Calculated properties

[GGA-PBE] Cs2PbSnCl6 (space group P4/mmm): calculated smallest direct gap = 1.457 eV
[DFT-LDA] In₄GaAlN₆ (indium gallium aluminum nitride) (space group Cm): calculated smallest direct gap = 0.642 eV
[GGA-PBE] CsTaN₂ (cesium tantalum nitride) (space group I-42d): total magnetic moment per atom = 0.00 μB/atom
[PBEsol, quasi-harmonic to first order] HoPd₂Ge₂ (holmium palladium germanide) (space group I4/mmm): α_L (directional mean, 300 K, PBEsol) = 12.8 ppm/K, mean linear CTE (300–1000 K, PBEsol) = 13.1 ppm/K, thermodynamic Gruneisen parameter γ_th from PBEsol at room temperature = 2.07, (∂P/∂T)_V at room temperature from PBEsol = 4.69 MPa/K
[r²SCAN+rVV10, averaged at 300 K] SnGeO₃ (space group R-3): avg. m_h* = 0.53 m0
[r²SCAN+rVV10] BaSr₂Br₆ (barium strontium bromide) (space group P-31m): enthalpy of formation = -2.39 eV atom⁻¹
[AM05] Cd2SnSiO6 (space group R3): calculated smallest direct gap = 1.802 eV
[r²SCAN+rVV10, from the Fermi surface] NdPt₂O₄ (neodymium platinum oxide) (space group P4₂/mmc): average unscreened plasma frequency = 3.42 eV